Simulation summary

formula	symmetry	system	method	remark	result
scheelite-type strontium molybdate	I41/a	missing Sr atom (VSr)	r2SCAN with HSE06 band edges	further charges may be stable	spectral width of the emission at T = 300 K (e⁻ capture, initial q = -1) 0.76 eV
BaIn2	Imma	+1.5% biaxial strain in the (001) plane, other dimensions held	MACE-MPA-0 (machine-learned potential)	without LO-TO splitting	maximum zone-center phonon frequency (no LO-TO splitting) 122 1/cm